First-principles data

According to MACE-MPA-0 (machine-learned potential), AgLi5Sb2O8 (space group P-4) (remark: doubtful: the cell and its end members may not have kept one structure) has an energy relative to the composition-weighted average of Ag3SbO4 and Li3SbO4 in their P-43n forms of 7.097 meV per atom.